Simulation summary

With r2SCAN + spin-orbit coupling, we obtain for electron carriers in Ni3 Sb4 Zr3 in I4̄3d (remark: The undoped crystal's own electrons and holes change the coefficient by 10 μV/K or more up to 10¹⁹ per cm³ at 600 K and up to 10¹⁹ at 900 K, and the second set's often at heavier doping and lower temperature too. Those values hang on the gap, and on giving electrons and holes the same relaxation time. HSE06 gives these bands a gap of 0.55 eV) a 300 K Seebeck coefficient when doped to 1e+18 carriers per cubic centimeter of -458 μV/K, a 300 K Seebeck coefficient when doped to 1e+19 carriers per cubic centimeter of -264 μV/K, a 300 K Seebeck coefficient when doped to 1e+20 carriers per cubic centimeter of -99 μV/K and a 300 K Seebeck coefficient when doped to 1e+21 carriers per cubic centimeter of -29 μV/K.

Calculations on electron carriers in O6 Rh1 Te1 Y1 in P3̄1c with r2SCAN + spin-orbit coupling (remark: The electrons are so heavy that they may hop rather than move in bands, which the calculation assumes) yield a 300 K Seebeck coefficient when doped to 1e+18 carriers per cubic centimeter of -776 μV/K, a 300 K Seebeck coefficient when doped to 1e+19 carriers per cubic centimeter of -578 μV/K, a 300 K Seebeck coefficient when doped to 1e+20 carriers per cubic centimeter of -379 μV/K and a 300 K Seebeck coefficient when doped to 1e+21 carriers per cubic centimeter of -178 μV/K.

Calculations on electrons in Mg4P6N12Te in I-43m with HSE06 + spin-orbit coupling yield a 300 K Seebeck coefficient when doped to 1e+18 carriers per cubic centimeter of -402 μV/K, a 300 K Seebeck coefficient when doped to 1e+19 carriers per cubic centimeter of -217 μV/K, a 300 K Seebeck coefficient when doped to 1e+20 carriers per cubic centimeter of -107 μV/K and a 300 K Seebeck coefficient when doped to 1e+21 carriers per cubic centimeter of -40 μV/K.

With r2SCAN + spin-orbit coupling, we obtain for holes in Cu2WS4 in P-42m a 300 K Seebeck coefficient when doped to 1e+18 carriers per cubic centimeter of 613 μV/K, a 300 K Seebeck coefficient when doped to 1e+19 carriers per cubic centimeter of 417 μV/K, a 300 K Seebeck coefficient when doped to 1e+20 carriers per cubic centimeter of 236 μV/K and a 300 K Seebeck coefficient when doped to 1e+21 carriers per cubic centimeter of 91 μV/K.

Calculations on electrons in BaCa2(AsO4)2 in R-3 with HSE06 + spin-orbit coupling yield a 300 K Seebeck coefficient when doped to 1e+18 carriers per cubic centimeter of -384 μV/K, a 300 K Seebeck coefficient when doped to 1e+19 carriers per cubic centimeter of -195 μV/K and a 300 K Seebeck coefficient when doped to 1e+20 carriers per cubic centimeter of -60 μV/K.

With r2SCAN + spin-orbit coupling, we obtain for p-type carriers in pyrite-type PdN₂ in Pa3̄ (remark: The undoped crystal's own electrons and holes change the coefficient by 10 μV/K or more up to 10²⁰ per cm³ at 300 K, up to 10²¹ at 600 K and up to 10²¹ at 900 K, and the second set's often at heavier doping and lower temperature too. Those values hang on the gap, and on giving electrons and holes the same relaxation time. r2SCAN usually makes a gap too narrow. HSE06 gives these bands a gap of 0.16 eV) a 300 K Seebeck coefficient when doped to 1e+18 carriers per cubic centimeter of 14 μV/K, a 300 K Seebeck coefficient when doped to 1e+19 carriers per cubic centimeter of 31 μV/K, a 300 K Seebeck coefficient when doped to 1e+20 carriers per cubic centimeter of 126 μV/K and a 300 K Seebeck coefficient when doped to 1e+21 carriers per cubic centimeter of 75 μV/K.

With r2SCAN + spin-orbit coupling, we obtain for p-type carriers in Pd2 Si3 Y3 in Cmcm (remark: The undoped crystal's own electrons and holes change the coefficient by 10 μV/K or more up to 10²¹ per cm³ at 300 K, up to 10²¹ at 600 K and up to 10²¹ at 900 K, and the second set's often at heavier doping and lower temperature too. Those values hang on the overlap, and on giving electrons and holes the same relaxation time. HSE06 gives these bands no gap) a 300 K Seebeck coefficient when doped to 1e+18 carriers per cubic centimeter of 4 μV/K, a 300 K Seebeck coefficient when doped to 1e+19 carriers per cubic centimeter of 4 μV/K and a 300 K Seebeck coefficient when doped to 1e+20 carriers per cubic centimeter of 4 μV/K.

With r2SCAN + spin-orbit coupling, we obtain for p-type carriers in cubic TiP₂O₇ in Pa3̄ (remark: The holes are so heavy that they may hop rather than move in bands, which the calculation assumes) a 300 K Seebeck coefficient when doped to 1e+18 carriers per cubic centimeter of 796 μV/K, a 300 K Seebeck coefficient when doped to 1e+19 carriers per cubic centimeter of 597 μV/K, a 300 K Seebeck coefficient when doped to 1e+20 carriers per cubic centimeter of 399 μV/K and a 300 K Seebeck coefficient when doped to 1e+21 carriers per cubic centimeter of 198 μV/K.

With r2SCAN + spin-orbit coupling, we obtain for holes in NH4La(SO4)2 in P21/m (remark: The holes are so heavy that they may hop rather than move in bands, which the calculation assumes) a 300 K Seebeck coefficient when doped to 1e+18 carriers per cubic centimeter of 767 μV/K, a 300 K Seebeck coefficient when doped to 1e+19 carriers per cubic centimeter of 568 μV/K, a 300 K Seebeck coefficient when doped to 1e+20 carriers per cubic centimeter of 372 μV/K and a 300 K Seebeck coefficient when doped to 1e+21 carriers per cubic centimeter of 188 μV/K.

With HSE06 + spin-orbit coupling, we obtain for electron carriers in Li1 O3 Sb1 in Pnna a 300 K Seebeck coefficient when doped to 1e+18 carriers per cubic centimeter of -385 μV/K, a 300 K Seebeck coefficient when doped to 1e+19 carriers per cubic centimeter of -196 μV/K and a 300 K Seebeck coefficient when doped to 1e+20 carriers per cubic centimeter of -61 μV/K.

With HSE06 + spin-orbit coupling, we obtain for electron carriers in Hf2 Pd1 Ru1 Sb2 in I4̄2d a 300 K Seebeck coefficient when doped to 1e+18 carriers per cubic centimeter of -504 μV/K, a 300 K Seebeck coefficient when doped to 1e+19 carriers per cubic centimeter of -308 μV/K, a 300 K Seebeck coefficient when doped to 1e+20 carriers per cubic centimeter of -133 μV/K and a 300 K Seebeck coefficient when doped to 1e+21 carriers per cubic centimeter of -38 μV/K.

Calculations on p-type carriers in rhombohedral double perovskite Ba₂BiTaO₆ with HSE06 + spin-orbit coupling yield a 300 K Seebeck coefficient when doped to 1e+18 carriers per cubic centimeter of 484 μV/K, a 300 K Seebeck coefficient when doped to 1e+19 carriers per cubic centimeter of 292 μV/K, a 300 K Seebeck coefficient when doped to 1e+20 carriers per cubic centimeter of 127 μV/K and a 300 K Seebeck coefficient when doped to 1e+21 carriers per cubic centimeter of 39 μV/K.